DFT results

compound	space group	case	functional	remark	cleavage energy E$_{cl}$ [J m-2]
SnSSe	No. 156	isolated sheet, 5 ML	PBE+D3(BJ)	-	0.35
Bi4Sb2Te9	Cm	sheet, 1 layer	PET-MAD-S 1.6+D3(BJ) (machine-learned potential)	-	0.33
In$_{3}$GaTe$_{2}$Se$_{2}$	No. 8	isolated sheet, 2 ML	PBE+D3(BJ)	-	0.29
ZrSn3Se8	P-3m1	sheet, 1 layer	PET-OMAD-S+D3(BJ) (machine-learned potential)	-	0.59
WSSe	No. 160	isolated sheet, 3 ML	PBE+D3(BJ)	-	0.66
Ta2PdS6	C2/m	sheet, 2 layers	PBE+D3(BJ)	-	0.55
ScTaS$_{6}$	No. 6	isolated sheet, 1L	PET-OMat-S+D3(BJ) (machine-learned potential)	-	0.52
VSe$_{2}$	No. 164	isolated sheet, 4 ML	PBE+D3(BJ)	not the ground state	0.62